Simulation summary

Q: What does r²SCAN give for a dilute Bi dopant in orthorhombic PtSi (Pnma) (remark: it replaces Si)?
A: The solution energy referenced to the solute chemical potential at saturation is 2.18 eV and the volume change ΔV is 14.3 Å³ per solute atom.